{"formula": "monoclinic La6NiOs2Br3", "sg": "C2/m", "xc": "r2SCAN+rVV10", "ΔEf [eV atom⁻¹]": -0.98}
{"formula": "orthorhombic CdMg4SeTe4", "sg": "Imm2", "xc": "r2SCAN", "ΔEf [eV atom⁻¹]": -1.02}
{"formula": "monoclinic NaSrGaP2", "sg": "C2/m", "xc": "r2SCAN+rVV10", "ΔEf [eV atom⁻¹]": -0.76}
{"formula": "monoclinic Y2ScAlO6", "sg": "C2/m", "xc": "r2SCAN", "ΔEf [eV atom⁻¹]": -3.69}
{"formula": "tetragonal Ni8In", "sg": "I4/mmm", "xc": "BEEF-vdW", "remark": "doubtful: it includes the strain energy of another functional's geometry", "ΔEf [eV atom⁻¹]": 0.02}
{"formula": "Ca2Ru3CuGe4", "sg": "P-4m2", "xc": "r2SCAN", "ΔEf [eV atom⁻¹]": -0.48}
{"formula": "orthorhombic HgZn4S3Se2", "sg": "Imm2", "xc": "vdW-DF2", "remark": "doubtful: it includes the strain energy of another functional's geometry", "ΔEf [eV atom⁻¹]": -0.65}
{"formula": "monoclinic AgAu5In", "sg": "Cm", "xc": "vdW-DF2", "ΔEf [eV atom⁻¹]": -0.06}